When As4Ga3In in Cm is calculated with GFN1-xTB (tight binding), the unit-cell volume is 389.8 Å³ and the number of formula units Z is 2.
We ran PBEsol on CrSb2Ti in P-3m1 and found that its volume of the unit cell is 81.14 Å³ and its number of atoms in the cell is 4.
We ran r2SCAN+D4 on CN2S2Br2 in P21/m and found that its unit cell volume (Z = 2) is 302.0 Å³.
We ran PBE on CoMg2O5Zn2 in Imm2 and found that its unit cell volume is 196.8 Å³ and its number of formula units Z is 2.
When As3AuB3 in Pm is calculated with PET-MAD-S 1.6 (machine-learned potential), the cell volume is 129.1 Å³, the number of formula units Z is 1 and the volume per atom is 18.44 Å³.
We ran PET-OMat-S (machine-learned potential) on Br3CuLi2 in P-3m1 and found that its unit cell volume (Z = 1) is 122.4 Å³.
When AgAu3Bi2 in I4/mmm is calculated with HSE12s, the cell volume V is 290.7 Å³ and the number of formula units Z is 2.
We ran r2SCAN+rVV10 on ClI2InPb in Cmcm and found that its cell volume V (20 atoms) is 735.0 Å³.
When Heusler AlCu2Hf is calculated with r²SCAN, the unit cell volume (16 atoms) is 233.8 Å³.
We ran r²SCAN on Br6Cs2IrK in Fm-3m and found that its unit-cell volume (Z = 4) is 1410 Å³.
We ran SevenNet-0 (machine-learned potential) on GePb3Sn2 in Imm2 (remark: doubtful: it relaxed to a cell whose proportions differ from the given one's by over 8%) and found that its cell volume V is 462.1 Å³ and its number of formula units Z is 2.
We ran r²SCAN on Ge2MgPdRu in I-4m2 and found that its cell volume V (10 atoms) is 171.8 Å³ and its volume per atom is 17.18 Å³.
When CoN2V3 in P63/mmc is calculated with r²SCAN (remark: doubtful), the unit cell volume is 122.0 Å³, the number of formula units Z is 2 and the volume per atom is 10.17 Å³.
We ran r²SCAN on GeSiTiZr in Pmmm and found that its unit cell volume is 68.38 Å³, its number of atoms in the cell is 4 and its volume per atom is 17.10 Å³.
We ran PBE on GeI2P2Zn2 in C2 and found that its unit cell volume is 397.3 Å³, its number of atoms in the cell is 14 and its volume per atom is 28.38 Å³.
When Al3AsBP3 in Cm is calculated with GFN1-xTB (tight binding), the conventional cell volume is 304.3 Å³ and the number of atoms in the cell is 16.
We ran PBEsol on AlAs2B2P in P3m1 and found that its cell volume V (12 atoms) is 186.6 Å³ and its volume per atom is 15.55 Å³.
When TiTaC2 in R-3m is calculated with LDA, the unit cell volume (hexagonal axes, Z = 3) is 122.6 Å³ and the volume per atom is 10.22 Å³.
When CaMgF2I2 in R-3m is calculated with PET-MAD-S 1.6+D3(BJ) (machine-learned potential), the unit-cell volume (hexagonal axes) is 573.3 Å³ and the number of formula units Z is 3.
We ran r²SCAN on Sc2Se3 in C2/m and found that its unit-cell volume (Z = 4) is 483.6 Å³.
When CsCr2NS2 in Pmm2 is calculated with r²SCAN, the unit cell volume (6 atoms) is 116.2 Å³ and the volume per atom is 19.37 Å³.
We ran MACE-MPA-0 (machine-learned potential) on B3CHf4 in P4/mmm and found that its unit cell volume (8 atoms) is 111.3 Å³.
We ran r²SCAN on NTa in P63mc and found that its cell volume (Z = 2) is 52.00 Å³.
We ran LDA on Ge2SbScTe5 in P3m1 and found that its unit cell volume is 250.5 Å³ and its number of atoms in the cell is 9.